First-principles data

Q: What does PBEsol give for Co6BSnPb (space group P42/mmc)?
A: The unit cell volume (Z = 2) is 212.7 Å³.

Q: What does PET-MAD-S 1.6 (machine-learned potential) give for Hf2TiSiC4 (space group P3m1)?
A: The unit cell volume (8 atoms) is 110.6 Å³.